Simulation summary

Formula & Space group & Theory & Electronic DOS g(E$_{F}$) [states/eV per atom] & Hill-averaged shear modulus G$_{H}$ [GPa] & Young's modulus (Voigt–Reuss–Hill average) [GPa] \\
\hline
GaAlNP & Pmm2 & DFT-PBE & 0.026 & 65.50 & 164.6 \\